First-principles data

r2SCAN gives Ta2Fe3Co (R-3m) a gain of a spin spiral over the lowest collinear order of 13.2 meV per magnetic atom, a twist of the spin spiral of 329 ° per nm, a period of the spin spiral of 11 Å and an angle from collinear of the spiral's nearest spins that turn of 66 °.